{"formula": "MnNiMg14O16", "sg": "Pmmm, No. 47", "xc": "r²SCAN+U", "phonon entropy at 50 K [J/(mol K)]": 6, "phonon entropy at 100 K [J/(mol K)]": 51, "phonon entropy at 200 K [J/(mol K)]": 250, "phonon entropy at 298 K [J/(mol K)]": 458, "phonon entropy at 600 K [J/(mol K)]": 934, "phonon entropy at 1000 K [J/(mol K)]": 1322}
{"formula": "Pd6WNb", "sg": "Pmm2, No. 25", "xc": "r²SCAN", "formation energy relative to the convex hull [meV/atom]": 61, "E_coh per atom [eV/atom]": 5.10, "DOS(EF) [per eV per atom]": 0.58, "bare electronic specific heat coefficient γ [mJ/(mol K²)]": 11.04, "density [g/cm^3]": 12.63, "ΔEf with SOC [eV/atom]": -0.226}
{"formula": "Ru4FeHf5", "sg": "P4/mmm, No. 123", "xc": "r²SCAN", "formation energy relative to the convex hull [meV/atom]": 13, "E_coh per atom [eV/atom]": 6.88, "DOS(EF) [per eV per atom]": 0.23, "bare electronic specific heat coefficient γ [mJ/(mol K²)]": 5.4, "density [g/cm^3]": 13.54, "ΔEf with SOC [eV/atom]": -0.727}
{"formula": "Ni3Rh", "sg": "Pm-3m, No. 221", "xc": "PBEsol+DMFT", "Sommerfeld parameter γ [mJ/(mol K²)]": 30.756}
{"formula": "Co3Si", "sg": "Pmmn", "case": "(100) surface, 7.9 Å film", "xc": "PBEsol+DMFT", "Sommerfeld parameter γ [mJ/(mol K²)]": 54.44}
{"formula": "Ni4PtGa", "sg": "Imma", "xc": "r²SCAN", "formation energy relative to the convex hull [meV/atom]": 115, "E_coh per atom [eV/atom]": 4.67, "DOS(EF) [per eV per atom]": 0.87, "bare electronic specific heat coefficient γ [mJ/(mol K²)]": 12.36, "density [g/cm^3]": 11.58, "ΔEf with SOC [eV/atom]": -0.144}
{"formula": "Pt9CoMn2", "sg": "P4/mmm, No. 123", "xc": "r²SCAN", "formation energy relative to the convex hull [meV/atom]": 4, "E_coh per atom [eV/atom]": 5.58, "DOS(EF) [per eV per atom]": 0.77, "bare electronic specific heat coefficient γ [mJ/(mol K²)]": 21.8, "density [g/cm^3]": 17.99, "ΔEf with SOC [eV/atom]": -0.363}
{"formula": "Pu2LaO6", "sg": "Immm, No. 71", "xc": "r²SCAN", "formation energy relative to the convex hull [meV/atom]": 43, "E_coh per atom [eV/atom]": 6.51, "DOS(EF) [per eV per atom]": 0.07, "bare electronic specific heat coefficient γ [mJ/(mol K²)]": 1.62, "density [g/cm^3]": 9.88, "ΔEf with SOC [eV/atom]": -3.503}
{"formula": "Mo4TaSi3", "sg": "I4/mcm, No. 140", "xc": "r²SCAN", "formation energy relative to the convex hull [meV/atom]": 57, "E_coh per atom [eV/atom]": 5.97, "DOS(EF) [per eV per atom]": 0.59, "bare electronic specific heat coefficient γ [mJ/(mol K²)]": 11.12, "density [g/cm^3]": 9.26, "ΔEf with SOC [eV/atom]": -0.409}
{"formula": "Sc6In2O", "sg": "Fm-3m", "xc": "r²SCAN", "formation energy relative to the convex hull [meV/atom]": 24, "E_coh per atom [eV/atom]": 4.58, "DOS(EF) [per eV per atom]": 0.72, "bare electronic specific heat coefficient γ [mJ/(mol K²)]": 15.30, "density [g/cm^3]": 4.73}
{"formula": "Cu2Te3", "sg": "R-3m, No. 166", "xc": "r²SCAN+rVV10", "formation energy relative to the convex hull [meV/atom]": 67, "E_coh per atom [eV/atom]": 3.14, "DOS(EF) [per eV per atom]": 0.55, "bare electronic specific heat coefficient γ [mJ/(mol K²)]": 6.45, "density [g/cm^3]": 7.66, "ΔEf with SOC [eV/atom]": 0.012}
{"formula": "Ta2Sr3O2N4", "sg": "I4/mmm, No. 139", "xc": "r²SCAN", "formation energy relative to the convex hull [meV/atom]": 99, "E_coh per atom [eV/atom]": 6.05, "DOS(EF) [per eV per atom]": 0.12, "bare electronic specific heat coefficient γ [mJ/(mol K²)]": 3.0, "density [g/cm^3]": 7.07, "ΔEf with SOC [eV/atom]": -1.857}
{"formula": "In2Pd9Ti", "sg": "P4/mmm, No. 123", "xc": "r²SCAN", "formation energy relative to the convex hull [meV/atom]": 11, "E_coh per atom [eV/atom]": 4.42, "DOS(EF) [per eV per atom]": 0.55, "bare electronic specific heat coefficient γ [mJ/(mol K²)]": 15.5, "density [g/cm^3]": 10.97}
{"formula": "Ti2MoPd", "sg": "P4/mmm", "xc": "r²SCAN", "formation energy relative to the convex hull [meV/atom]": 0.0, "E_coh per atom [eV/atom]": 5.20, "DOS(EF) [per eV per atom]": 0.61, "bare electronic specific heat coefficient γ [mJ/(mol K²)]": 5.80, "density [g/cm^3]": 7.92}
{"formula": "WTi2Si2", "sg": "P4/mbm, No. 127", "xc": "PBEsol+DMFT", "Sommerfeld parameter γ [mJ/(mol K²)]": 4.250}
{"formula": "GaRhNa", "sg": "P4/nmm, No. 129", "xc": "PBEsol+DMFT", "Sommerfeld parameter γ [mJ/(mol K²)]": 2.244}